Crystal & Symmetry & Theory & Result \\
\hline
SrAgAs & P63/mmc & PBEsol & unit cell volume 144.8 Å³; number of formula units Z 2 \\
Y3Ag2 & I4/mmm & r2SCAN & unit cell volume 258.0 Å³; number of atoms in the cell 10 \\
YAlSi2 & P-3m1 & LDA & unit cell volume (Z = 2) 148.8 Å³; volume per atom 18.60 Å³ \\
CdGe3Se4 & R-3m & r2SCAN+rVV10 & unit cell volume (hexagonal axes) 1191 Å³; number of formula units Z 6 \\
NbIrCuAl & P42/mmc & PBEsol & unit cell volume (8 atoms) 116.0 Å³ \\
ordered Ba0.5Ca0.5ZrO3 & Amm2 & PBEsol & unit cell volume 286.5 Å³; number of atoms in the cell 20 \\
Sr2Au3ZnGa4 & P-4m2 & r2SCAN & unit cell volume 210.7 Å³; number of atoms in the cell 10 \\
RuS2 & Pnnm & PBEsol & unit cell volume 89.84 Å³; number of atoms in the cell 6 \\
Ca2IrTaO6 & R-3 & r2SCAN & unit cell volume (hexagonal axes) 356.4 Å³; number of formula units Z 3 \\
YCuIn & P63/mmc & AM05 & unit cell volume 125.2 Å³; number of formula units Z 2 \\
zinc-blende Sn0.5Ge0.5 & - & PBEsol & unit cell volume 228.0 Å³; number of atoms in the cell 8 \\
IrCo2Pt & R-3m & PBEsol & unit cell volume (hexagonal axes) 153.3 Å³; number of atoms in the cell 12; volume per atom 12.77 Å³ \\
BaIr2Be2 & Fddd & r2SCAN & unit cell volume 713.2 Å³; number of formula units Z 8 \\
wurtzite MgSe & P63mc & PBE+D3(BJ) & unit cell volume 105.7 Å³; number of atoms in the cell 4 \\
SrCaTi2O6 & R3 & rigid-ion Morse (force field) & unit cell volume (hexagonal axes, 30 atoms) 390.0 Å³; volume per atom 13.00 Å³ \\
Zr3Au2In & P4/mmm & r2SCAN & unit cell volume (Z = 1) 122.1 Å³ \\
Mg3CdO4 & R-3m & MACE-MPA-0 (machine-learned potential) & unit cell volume (hexagonal axes) 509.4 Å³; number of atoms in the cell 48 \\
WO3 & Fd-3m & r2SCAN & unit cell volume (64 atoms) 1076 Å³ \\
LiSeAsS & Pm & PET-MAD-S 1.6 (machine-learned potential) & unit cell volume (Z = 1) 83.58 Å³ \\
BiCdO2Cl & P21/m & AM05 & unit cell volume 199.1 Å³; number of formula units Z 2 \\
Pb3BiTe4 & Pm-3m & r2SCAN+rVV10 & unit cell volume (Z = 1) 272.5 Å³; volume per atom 34.06 Å³ \\
Cd3STe2 & P3m1 & r2SCAN & unit cell volume 381.9 Å³; number of formula units Z 2 \\
Ni3ZnGe2 & P6/mmm & PBEsol & unit cell volume 81.96 Å³; number of formula units Z 1; volume per atom 13.66 Å³ \\
ordered Cd0.2Zn0.8S0.8Se0.2 & I-4m2 & PET-MAD-S 1.6 (machine-learned potential) & unit cell volume 425.4 Å³; number of atoms in the cell 20; volume per atom 21.27 Å³ \\